DFT results

crystal & symmetry & theory & result \\
\hline
HgPbS2 & P-4m2 & DFT-PBEsol & unit cell volume (4 atoms) 119.2 Å³ \\
HgFeRh4Al2 & P4/mmm & r2SCAN+rVV10 & unit cell volume (8 atoms) 112.7 Å³; volume per atom 14.09 Å³ \\
TlBBr$_3$ & No. 14 & r2SCAN+rVV10 & unit cell volume (Z = 4) 541.0 Å³; volume per atom 27.05 Å³ \\
ZrGe$_2$N$_4$ & No. 160 & DFT-PBEsol & unit cell volume (hexagonal axes, 42 atoms) 476.3 Å³ \\
Y$_3$Rh$_2$Ge & No. 62 & DFT (r2SCAN) & unit cell volume 544.8 Å³; number of formula units Z 4; volume per atom 22.70 Å³ \\
ScSnInC$_2$ & No. 115 & PET-OMAD-S (machine-learned potential) & unit cell volume (5 atoms) 101.0 Å³ \\
Na$_6$CrAs$_4$ & No. 186 & DFT-PBE & unit cell volume 545.8 Å³; number of atoms in the cell 22 \\
InI3 & P21/c & r2SCAN+rVV10 & unit cell volume (Z = 4) 686.9 Å³; volume per atom 42.93 Å³ \\
In4Ga3P6Sb & R3m & vdW-DF2 & unit cell volume (hexagonal axes, Z = 3) 1150 Å³; volume per atom 27.37 Å³ \\
Ta & Im-3m & DFT-PBEsol & unit cell volume (2 atoms) 35.36 Å³ \\
SrAl2HfO6 & R32 & RPBE & unit cell volume (hexagonal axes) 322.3 Å³; number of formula units Z 3 \\
KLiAg$_3$NBr$_2$ & No. 160 & PET-OMat-S (machine-learned potential) & unit cell volume (hexagonal axes) 542.7 Å³; number of formula units Z 3; volume per atom 22.61 Å³ \\
PdSO$_4$ & No. 9 & r2SCAN+rVV10 & unit cell volume (Z = 8) 648.5 Å³; volume per atom 13.51 Å³ \\
SrNiC & No. 131 & DFT (r2SCAN) & unit cell volume (6 atoms) 106.9 Å³ \\
Y$_3$Li$_2$Ag & No. 123 & HISS+SOC & unit cell volume (6 atoms) 153.4 Å³; volume per atom 25.57 Å³ \\
Sr$_2$LaN$_2$Cl & No. 164 & DFT (r2SCAN) & unit cell volume 128.3 Å³; number of formula units Z 1 \\
Ag$_2$AuSn & No. 156 & PET-OMat-S (machine-learned potential) & unit cell volume 80.22 Å³; number of formula units Z 1 \\
ScNaV2O7 & C2 & hybrid DFT (HSE06) & unit cell volume (Z = 2) 300.5 Å³ \\
Sr$_2$RhCdN & No. 123 & MS0 & unit cell volume (Z = 1) 115.4 Å³ \\
Y$_2$RhGeSi & No. 12 & DFT (r2SCAN) & unit cell volume (20 atoms) 400.4 Å³ \\
LuNi$_4$Ga$_2$Al & No. 166 & HISS & unit cell volume (hexagonal axes, Z = 3) 328.8 Å³ \\
LiGd$_2$RuO$_6$ & No. 14 & DFT (r2SCAN) & unit cell volume 230.4 Å³; number of atoms in the cell 20 \\
zinc-blende InN & - & DFT (r2SCAN) & unit cell volume 124.9 Å³; number of formula units Z 4 \\
SrYIr$_4$ & No. 216 & r2SCAN+SOC & unit cell volume 444.3 Å³; number of formula units Z 4; volume per atom 18.51 Å³ \\
RbYIn2I6 & R3 & DFT (r2SCAN) & unit cell volume (hexagonal axes, Z = 3) 1449 Å³ \\
CaZn3In & I4mm & SevenNet-l3i5 (machine-learned potential) & unit cell volume (Z = 2) 212.9 Å³; volume per atom 21.29 Å³ \\
SrTiF$_6$ & No. 148 & DFT (r2SCAN) & unit cell volume (hexagonal axes, 24 atoms) 472.4 Å³ \\
TiRuPt & No. 8 & DFT (r2SCAN) & unit cell volume (Z = 4) 175.9 Å³; volume per atom 14.66 Å³ \\
NaGa(NH$_2$)$_4$ & No. 14 & r2SCAN+rVV10 & unit cell volume 534.8 Å³; number of formula units Z 4 \\
Ga$_5$Al$_2$N$_7$ & No. 166 & DFT-PBE & unit cell volume (hexagonal axes, 42 atoms) 393.6 Å³ \\
Tl5AuI4 & P4/m & r2SCAN+rVV10 & unit cell volume 340.5 Å³; number of formula units Z 1; volume per atom 34.05 Å³ \\
CoSn3 & P42/mnm & PET-OMat-S (machine-learned potential) & unit cell volume (Z = 4) 361.1 Å³; volume per atom 22.57 Å³ \\